First-principles data

Formula; Symmetry; Functional; Cell efficiency under the laser at 405 nm [%]; Fill factor under the laser at 405 nm [%]; Short-circuit current per watt under the laser at 405 nm [mA/W]; Open-circuit voltage under the laser at 405 nm [V]
MoRb2S4; Pnma; a photovoltaic cell's simulation (drift-diffusion, with HSE06's gap and AMSET on r²SCAN's bands); 52.4; 88; 326; 1.83